{"formula": "Sr2GaTaO6", "sg": "I4/m", "xc": "r²SCANh", "unit cell volume (20 atoms) [Å³]": 243.4, "volume per atom [Å³]": 12.17}
{"formula": "Ge2BiSbSe5", "sg": "R3m", "xc": "DFT (LDA)", "unit cell volume (hexagonal axes) [Å³]": 664.0, "number of formula units Z": 3}